1. Ti4N [Pm-3m]: LDA volume of the unit cell 68.00 Å³, number of atoms in the cell 5, volume per atom 13.60 Å³
2. C3O3N3Cl3 [R-3c]: r2SCAN+D4 volume of the unit cell (hexagonal axes, 72 atoms) 1192 Å³
3. Co2PtPdNi8 [Pm]: EAM (force field) volume of the unit cell (Z = 1) 138.0 Å³
4. AuAsO3 [C2/m]: r2SCAN volume of the unit cell (Z = 4) 256.2 Å³, volume per atom 12.81 Å³